[r2SCAN meta-GGA] NaCu2Ga8 [I4/mmm], (001) surface: work function = 3.3 eV
[r2SCAN+rVV10] triclinic CrCa2P3 [No. 2], -3% biaxial strain in the (001) plane: volume = 19 Å³/atom
[r2SCAN with HSE06 band edges] AgAlO2 [P63/mmc], Si on Al's site (remark: further charges may be stable): transition level above valence band (+1/0) = 2.77 eV, transition level below conduction band (+1/0) = 0.07 eV
[CHGNet 0.3.0+D3(BJ) (machine-learned potential)] monoclinic LiSO3F (lithium fluorosulfonate) [No. 12] (remark: without LO-TO splitting): highest zone-center phonon = 1252 cm-1
[r2SCAN+rVV10 shifted to the HSE06 gap] Rb4VS4 [P42/nmc]: refractive index at long wavelengths = 1.90, electronic permittivity = 3.61, refractive index at 589 nm = 2.09, birefringence at long wavelengths = 0.011, birefringence at 589 nm = 0.071, onset of direct absorption at 1 per μm = 2.07 eV
[r2SCAN meta-GGA] Np [Pnma], (001) surface, 3.5 Å film: work function = 3.1 eV
[HSE06 hybrid DFT] monoclinic ZrO2 [P21/c], vacancy of Zr next to interstitial H (remark: the host may rearrange around v_Zr–H_i(+1)): net spin moment (charge +1) = 0 μB
[r2SCAN meta-GGA] orthorhombic ZnPd6Mn5 [No. 71]: largest spin moment within a sphere = 4.13 μB